First-principles data

## tetragonal Hf2ZrRu3 (space group #123)
DFT (r2SCAN) results
distance to the convex hull: 1 meV per atom
energy of cohesion: 7.03 eV per atom
electronic density of states at the Fermi level N(EF): 0.20 per eV per atom
Sommerfeld constant without mass enhancement: 2.76 mJ/(mol K²)
crystallographic density Dx: 12.23 g/cm^3
E_form (SOC): -0.820 eV per atom

## tetragonal LaCoGe (space group #109)
PBEsol+DMFT results
electronic specific heat coefficient: 6.183 mJ/(mol K²)

## K2NiF4-type SRO214(0 0 1) slab (Sr2RuO4), 12.7 Å film
PBEsol+DMFT results
electronic specific heat coefficient: 18.935 mJ/(mol K²)

## cubic HfNiRuAl (space group #216)
DFT (r2SCAN) results
distance to the convex hull: 83 meV per atom
energy of cohesion: 5.91 eV per atom
electronic density of states at the Fermi level N(EF): 0.57 per eV per atom
Sommerfeld constant without mass enhancement: 5.36 mJ/(mol K²)
crystallographic density Dx: 10.4 g/cm^3
E_form (SOC): -0.691 eV per atom

## tetragonal Y2FePt4Ge3 (space group #115)
DFT (r2SCAN) results
distance to the convex hull: 26 meV per atom
energy of cohesion: 5.62 eV per atom
electronic density of states at the Fermi level N(EF): 0.40 per eV per atom
Sommerfeld constant without mass enhancement: 9.4 mJ/(mol K²)
crystallographic density Dx: 11.28 g/cm^3
E_form (SOC): -0.880 eV per atom

## tetragonal CaCoRuGe2 (space group #119)
DFT (r2SCAN) results
distance to the convex hull: 11 meV per atom
energy of cohesion: 4.64 eV per atom
electronic density of states at the Fermi level N(EF): 0.52 per eV per atom
Sommerfeld constant without mass enhancement: 6.10 mJ/(mol K²)
crystallographic density Dx: 6.70 g/cm^3

## SrMg2MoN4 (space group Pmn21)
DFT (r2SCAN) results
CV at 50 K: 20.8 J/(mol K)
CV at 100 K: 57.6 J/(mol K)
CV at 200 K: 116.0 J/(mol K)
CV at 298 K: 148.0 J/(mol K)
CV at 600 K: 182.4 J/(mol K)
CV at 1000 K: 192.8 J/(mol K)

## Tm2Fe12P7 (space group P-6)
DFT (r2SCAN) results
distance to the convex hull: 25 meV per atom
electronic density of states at the Fermi level N(EF): 0.52 per eV per atom
Sommerfeld constant without mass enhancement: 25.8 mJ/(mol K²)
crystallographic density Dx: 7.84 g/cm^3
total magnetic moment without the 4f contribution: 0.00 μB per formula unit

## orthorhombic Zr2Se (space group #58)
DFT (r2SCAN) results
vibrational entropy at 50 K: 7.2 J/(mol K)
vibrational entropy at 100 K: 30.0 J/(mol K)
vibrational entropy at 200 K: 70.2 J/(mol K)
vibrational entropy at 298 K: 97.8 J/(mol K)
vibrational entropy at 600 K: 148.5 J/(mol K)
vibrational entropy at 1000 K: 186.3 J/(mol K)

## tetragonal YTi2Al4 (space group #139)
PBEsol+DMFT results
electronic specific heat coefficient: 20.475 mJ/(mol K²)

## hexagonal Y5Mg4 (space group #193)
DFT (r2SCAN) results
distance to the convex hull: 97 meV per atom
energy of cohesion: 3.05 eV per atom
electronic density of states at the Fermi level N(EF): 1.17 per eV per atom
Sommerfeld constant without mass enhancement: 24.84 mJ/(mol K²)
crystallographic density Dx: 3.44 g/cm^3

## monoclinic ordered Ba1.5Ca0.5Ag (space group #12)
DFT (r2SCAN) results
distance to the convex hull: 16 meV per atom
energy of cohesion: 2.50 eV per atom
electronic density of states at the Fermi level N(EF): 0.83 per eV per atom
Sommerfeld constant without mass enhancement: 5.88 mJ/(mol K²)
crystallographic density Dx: 4.23 g/cm^3

## cubic GdPd2In(1 1 0) slab (space group #225), 4.8 Å film
PBEsol+DMFT results
electronic specific heat coefficient: 3.020 mJ/(mol K²)

## hexagonal Co4Ni3(0001) slab (space group #176), 4.0 Å film
PBEsol+DMFT results
electronic specific heat coefficient: 210.28 mJ/(mol K²)

## tetragonal BaRh2P2 (space group #139)
PET-OMAD-S (machine-learned potential) results
minimum optical phonon frequency ω_min at the Γ point (imaginary modes negative): 87.27 cm⁻¹
isotropically averaged linear thermal expansion coefficient (TEC) at room temperature: 8.435 10⁻⁶/K
Grüneisen parameter at room temperature: 1.080
Cp at room temperature: 115.05 J/(mol K)
third-law entropy at 298.15 K: 156.35 J/(mol K)

## SrTaIr (space group P4/nmm)
DFT (r2SCAN) results
distance to the convex hull: 18 meV per atom
energy of cohesion: 6.06 eV per atom
electronic density of states at the Fermi level N(EF): 0.61 per eV per atom
Sommerfeld constant without mass enhancement: 4.32 mJ/(mol K²)
crystallographic density Dx: 9.93 g/cm^3
E_form (SOC): -0.441 eV per atom

## hexagonal Hf3GaC2 (space group #194)
DFT (r2SCAN) results
vibrational entropy at 50 K: 14.4 J/(mol K)
vibrational entropy at 100 K: 50.4 J/(mol K)
vibrational entropy at 200 K: 111.0 J/(mol K)
vibrational entropy at 298 K: 156.6 J/(mol K)
vibrational entropy at 600 K: 249.6 J/(mol K)
vibrational entropy at 1000 K: 323.4 J/(mol K)

## tetragonal Fe3Pd12Zn (space group #123)
DFT (r2SCAN) results
distance to the convex hull: 17 meV per atom
energy of cohesion: 4.24 eV per atom
electronic density of states at the Fermi level N(EF): 0.62 per eV per atom
Sommerfeld constant without mass enhancement: 23.4 mJ/(mol K²)
crystallographic density Dx: 10.87 g/cm^3

## tetragonal CaAg2Zn2 (space group #139)
DFT (r2SCAN) results
distance to the convex hull: 44 meV per atom
energy of cohesion: 2.36 eV per atom
electronic density of states at the Fermi level N(EF): 0.40 per eV per atom
Sommerfeld constant without mass enhancement: 4.75 mJ/(mol K²)
crystallographic density Dx: 6.41 g/cm^3

## hexagonal ScCo6Ge6 (space group #189)
DFT (r2SCAN) results
distance to the convex hull: 31 meV per atom
energy of cohesion: 4.49 eV per atom
electronic density of states at the Fermi level N(EF): 0.31 per eV per atom
Sommerfeld constant without mass enhancement: 9.6 mJ/(mol K²)
crystallographic density Dx: 8.31 g/cm^3

## cubic Hf2MoAu (space group #225)
PBEsol+DMFT results
electronic specific heat coefficient: 8.000 mJ/(mol K²)

## YMgScS4 (space group Imma)
DFT (r2SCAN) results
CV at 50 K: 29.4 J/(mol K)
CV at 100 K: 85.4 J/(mol K)
CV at 200 K: 140.7 J/(mol K)
CV at 298 K: 157.5 J/(mol K)
CV at 600 K: 170.1 J/(mol K)
CV at 1000 K: 172.9 J/(mol K)

## Y2Co5B2 (space group Cmcm)
DFT (r2SCAN) results
distance to the convex hull: 71 meV per atom
energy of cohesion: 5.20 eV per atom
electronic density of states at the Fermi level N(EF): 0.57 per eV per atom
Sommerfeld constant without mass enhancement: 12.15 mJ/(mol K²)
crystallographic density Dx: 7.41 g/cm^3

## monoclinic Sc6Cu2O (space group #14)
DFT (r2SCAN) results
distance to the convex hull: 20 meV per atom
energy of cohesion: 4.74 eV per atom
electronic density of states at the Fermi level N(EF): 0.13 per eV per atom
Sommerfeld constant without mass enhancement: 2.70 mJ/(mol K²)
crystallographic density Dx: 4.19 g/cm^3